DFT results

According to r2SCAN, Ni₂Zn₃Si in Fd-3m has an interband ε2 (3 eV) of 15 and an interband ε2 (5 eV) of 8.6.
At the r²SCAN+rVV10 shifted to the HSE06 gap level, RbK2As in Fm-3m shows a direct absorption at 589 nm of 6.4 per μm and an efficiency of an ideal solar cell 0.5 μm thick by direct absorption of 30.6 %.